First-principles data

CuYBaTe₃ [Cmcm, no. 63], (130)-oriented surface by band alignment (HSE06, as a correction to r²SCAN+rVV10) (remark: about 1.0 eV less on a face of like energy) → barrier for electrons from silicon by HSE06 at the most stable face 1.20 eV